formula & space group & functional & result \\
\hline
orthorhombic Ba$_4$FeIrO$_8$ & Cmmm & r²SCAN & unit cell volume (Z = 2) 436.0 Å³ \\
orthorhombic Cs$_2$LiPS$_4$ & Imm2 & r²SCAN & unit cell volume 491.4 Å³; number of formula units Z 2 \\